Simulation summary

triclinic Ba₂MnNiAs₂N (P1, triclinic)
functional: r²SCAN
remark: doubtful
cell volume V: 153.8 Å³
number of formula units Z: 1
volume per atom: 21.98 Å³

BeZnS2 (P3m1)
functional: MACE-MPA-0 (machine-learned potential)
unit cell volume: 69.36 Å³
number of atoms in the cell: 4

Sr2FeO3F (P4/nmm)
functional: r²SCAN+U
conventional cell volume: 196.4 Å³
number of atoms in the cell: 14

MgSnF6 (R-3)
functional: r²SCAN
unit-cell volume (hexagonal axes, Z = 3): 321.6 Å³
volume per atom: 13.40 Å³